crystal & space group & functional & result \\
\hline
potassium bismuth oxide (K$_{2}$Bi$_{2}$O$_{5}$) & P1, #1 & r2SCAN & enthalpy of formation -1.3 eV atom⁻¹ \\
Cs3CaNp3S8 & R-3m & HSE06 & computed energy band gap 0.7 eV \\